Simulation summary

Formula, Symmetry, Method, Remark, Result
LaCo₉Si₄, "I4/mcm, #140", DFT (PBE), -, unit cell volume 692.7 Å³; number of atoms in the cell 56; volume per atom 12.37 Å³
MgHfSiO5, Cc, DFT (PBEsol), -, volume of the unit cell (Z = 4) 390.0 Å³
Zn3ScGaO6, R3m, DFT (r2SCAN), -, unit cell volume (hexagonal axes) 378.8 Å³; number of formula units Z 3
Zn16TiW7O32, C2, r2SCAN+U, -, volume of the conventional unit cell (112 atoms) 1468 Å³; volume per atom 13.11 Å³
Ba5ZnCd5, Amm2, SevenNet-0 (machine-learned potential), -, unit-cell volume 805.0 Å³; number of atoms in the cell 22
YAu2Cd, Fm-3m, DFT (r2SCAN), -, volume of the unit cell (Z = 4) 332.7 Å³; volume per atom 20.79 Å³
IrCoSi₄, "P4/mmm, #123", SevenNet-l3i5 (machine-learned potential), doubtful: it relaxed to a cell whose proportions differ from the given one's by over 8%, conventional cell volume (6 atoms) 83.59 Å³
PbCd₄Te₅, "I4/mmm, #139", PET-MAD-S 1.6 (machine-learned potential), -, unit-cell volume (20 atoms) 592.3 Å³; volume per atom 29.61 Å³
Nb6RhAu, Pm-3, DFT (r2SCAN), -, cell volume 138.9 Å³; number of atoms in the cell 8
TaMoCo₃Cu, "R3m, #160", DFT (LDA), doubtful, "volume of the unit cell (hexagonal axes, Z = 3) 212.8 Å³"
Mn, Im-3m, DFT (PBE), not the ground state, volume of the conventional unit cell (2 atoms) 21.82 Å³
Ba₃IrN₃, "P6₃/m, #176", DFT (r2SCAN), -, volume of the conventional unit cell (Z = 2) 319.5 Å³; volume per atom 22.82 Å³
SrHI, "P4/nmm, #129", DFT (r2SCAN), -, conventional cell volume (Z = 2) 164.2 Å³
TiCoNi₂Al₂, "Amm2, #38", EAM (force field), -, volume of the conventional unit cell 164.3 Å³; number of atoms in the cell 12
Al₃BP₃As, "Pmm2, #25", DFT (r2SCAN), -, conventional cell volume (Z = 2) 300.2 Å³; volume per atom 18.76 Å³
Ge₁₂O₃N₁₄, "Cm, #8", r2SCAN+rVV10, -, unit cell volume 780.1 Å³; number of atoms in the cell 58; volume per atom 13.45 Å³